Computed values

KBa2SbO [P4/mmm] / ωB97X / unit cell volume (5 atoms) 157.1 Å³
Ti5NbC2 [Pm] / DFT-r2SCAN / unit-cell volume (8 atoms) 118.1 Å³ / volume per atom 14.76 Å³
MgOsSi [I4mm] / DFT-r2SCAN / unit cell volume (Z = 2) 87.24 Å³
Ni2Mo2Si3Ge [P4mm] / DFT-HSE06 / unit-cell volume 103.1 Å³ / number of atoms in the cell 8
ZrTiS2Se2 [Pm] / optB88-vdW / unit cell volume 136.7 Å³ / number of atoms in the cell 6
TlBiO2 [C2/c] / r2SCAN+rVV10 / unit-cell volume 326.7 Å³ / number of formula units Z 4
InGaTe2 [C2/m] / r2SCANh / unit cell volume (16 atoms) 551.8 Å³
TiRuAu2 [P4/mmm] / DFT-PBEsol / conventional cell volume (4 atoms) 61.39 Å³
TiNbO4 [I-4m2] / DFT-PBEsol / unit cell volume (12 atoms) 145.6 Å³ / volume per atom 12.13 Å³
Cs2PtHg [P-3m1] / DFT-r2SCAN / unit cell volume 163.8 Å³ / number of formula units Z 1
Ga3AlSbAs3 [Cm] / GFN1-xTB (tight binding) / unit-cell volume 392.7 Å³ / number of formula units Z 2
stannite Cu2ZnSiTe4 / HISS+SOC / unit cell volume 425.9 Å³ / number of atoms in the cell 16 / volume per atom 26.62 Å³
V3PdSb3 [P3112] / r2SCAN+rVV10 / cell volume V (42 atoms) 808.5 Å³
SrLaRu4As4 [Cmmm] / DFT-r2SCAN / cell volume (Z = 2) 388.8 Å³
HfW3C2N2 [R-3m] / OFR2 / cell volume V (hexagonal axes) 257.0 Å³ / number of atoms in the cell 24
MoOF4 [P21/c] / r2SCAN+rVV10 / cell volume (48 atoms) 673.9 Å³
In4AlN3As2 [R3m] / revPBE / unit cell volume (hexagonal axes) 609.1 Å³ / number of formula units Z 3
ordered Ga0.6Al0.4As [Cm] / GFN1-xTB (tight binding) / unit cell volume (20 atoms) 461.2 Å³ / volume per atom 23.06 Å³
Y2PdSn [Amm2] / SCAN / cell volume 198.4 Å³ / number of formula units Z 2 / volume per atom 24.80 Å³
ordered Mg0.5Zn0.5S [P4/mmm] / DFT-r2SCAN / conventional cell volume 67.69 Å³ / number of atoms in the cell 4
Ca2RhIr3Si4 [P-4m2] / DFT-r2SCAN / conventional cell volume 167.0 Å³ / number of formula units Z 1
DyAs [Fm-3m] / MS2 / cell volume V 190.7 Å³ / number of formula units Z 4
La2Al2Te [R-3m] / DFT (LDA) / unit cell volume (hexagonal axes) 407.9 Å³ / number of formula units Z 3
FeNiSn [F-43m] / PET-OMat-S (machine-learned potential) / unit-cell volume (12 atoms) 200.3 Å³ / volume per atom 16.69 Å³